orthorhombic SrCaRh (Pmma, orthorhombic); r²SCAN; electrons per atom (filled shells, Rh 4d): 9.0; band centre from the Fermi level (filled shells, Rh 4d): -1.54 eV
C10H7Br5O (P-1); r2SCAN+rVV10; electrons per atom (filled shells, C 2p): 2.6; band centre from the valence band top (filled shells, C 2p): -5.04 eV; electrons per atom (filled shells, H 1s): 0.7; band centre from the valence band top (filled shells, H 1s): -5.41 eV; electrons per atom (filled shells, O 2p): 4.3; band centre from the valence band top (filled shells, O 2p): -4.01 eV
cubic MgPdAgGa (F4̄3m, cubic); r²SCAN; electrons per atom (filled shells, Pd 4d): 9.5; band centre from the Fermi level (filled shells, Pd 4d): -3.28 eV; electrons per atom (filled shells, Ag 4d): 9.8; band centre from the Fermi level (filled shells, Ag 4d): -5.71 eV; electrons per atom (filled shells, Ga 4s): 1.4; band centre from the Fermi level (filled shells, Ga 4s): -6.97 eV
orthorhombic CaZn₅Ga₇ (Imm2, orthorhombic); r²SCAN; electrons per atom (filled shells, Zn 3d): 9.9; band centre from the Fermi level (filled shells, Zn 3d): -8.10 eV; electrons per atom (filled shells, Ga 4s): 1.4; band centre from the Fermi level (filled shells, Ga 4s): -6.07 eV; electrons per atom (filled shells, Ga 4p): 2.5; band centre from the Fermi level (filled shells, Ga 4p): -4.15 eV
Zr2Pt2Bi (P4/mbm); r²SCAN; electrons per atom (filled shells, Bi 6p): 3.4; band centre from the Fermi level (filled shells, Bi 6p): -3.90 eV
cubic CoNiCuGe (F4̄3m, cubic); r²SCAN; electrons per atom (filled shells, Co 3d): 7.9; band centre from the Fermi level (filled shells, Co 3d): -2.33 eV; electrons per atom (filled shells, Ni 3d): 8.9; band centre from the Fermi level (filled shells, Ni 3d): -2.13 eV; electrons per atom (filled shells, Cu 3d): 9.7; band centre from the Fermi level (filled shells, Cu 3d): -3.23 eV
tetragonal Sr₄CaTe₅ (I4/mmm, tetragonal); r2SCAN+rVV10; electrons per atom (filled shells, Te 5s): 1.8; band centre from the valence band top (filled shells, Te 5s): -9.79 eV; electrons per atom (filled shells, Te 5p): 5.4; band centre from the valence band top (filled shells, Te 5p): -1.37 eV
tetragonal Ta₂CrRh (P4/mmm, tetragonal); r²SCAN; electrons per atom (filled shells, Ta 5d): 3.8; band centre from the Fermi level (filled shells, Ta 5d): -3.00 eV; electrons per atom (filled shells, Cr 3d): 5.3; band centre from the Fermi level (filled shells, Cr 3d): -1.91 eV; electrons per atom (filled shells, Rh 4d): 8.2; band centre from the Fermi level (filled shells, Rh 4d): -3.75 eV
orthorhombic SrIn₂NpF₈ (Pmmm, orthorhombic); r2SCAN+U; electrons per atom (filled shells, In 5s): 1.8; band centre from the valence band top (filled shells, In 5s): -1.72 eV; electrons per atom (filled shells, In 5p): 0.5; band centre from the valence band top (filled shells, In 5p): -4.29 eV; electrons per atom (filled shells, Np 6d): 1.1; band centre from the valence band top (filled shells, Np 6d): -5.93 eV
NaAuBr4·2H2O (Pnma); r2SCAN+rVV10; electrons per atom (filled shells, Br 4p): 5.4; band centre from the valence band top (filled shells, Br 4p): -1.57 eV
BiSb2 (C2/m); r2SCAN+rVV10; electrons per atom (filled shells, Sb 5p): 3.2; band centre from the Fermi level (filled shells, Sb 5p): -3.10 eV
monoclinic Ba₂YIn₂Bi₄ (C2/m, monoclinic); r2SCAN+rVV10; electrons per atom (filled shells, Ba 5p): 6.0; band centre from the Fermi level (filled shells, Ba 5p): -14.48 eV; electrons per atom (filled shells, Y 4d): 1.9; electrons per atom (filled shells, In 5s): 1.4; band centre from the Fermi level (filled shells, In 5s): -5.39 eV; electrons per atom (filled shells, In 5p): 1.9
tetragonal ScNi₄Ge₂ (P4₂/mnm, tetragonal); r²SCAN; electrons per atom (filled shells, Ge 4p): 3.3; band centre from the Fermi level (filled shells, Ge 4p): -4.04 eV
LuNiF6 (C2/m); r2SCAN+U; electrons per atom (filled shells, F 2p): 5.6; band centre from the valence band top (filled shells, F 2p): -2.83 eV
monoclinic K₃TlIn₂Cl₆ (C2/m, monoclinic); r2SCAN+rVV10; electrons per atom (filled shells, K 3p): 6.0; band centre from the valence band top (filled shells, K 3p): -12.38 eV; electrons per atom (filled shells, Tl 6s): 1.9; band centre from the valence band top (filled shells, Tl 6s): -3.57 eV; electrons per atom (filled shells, Tl 6p): 0.8; electrons per atom (filled shells, In 5s): 1.9
La2CuAg (Amm2); r²SCAN; electrons per atom (filled shells, Ag 4d): 9.7; band centre from the Fermi level (filled shells, Ag 4d): -5.47 eV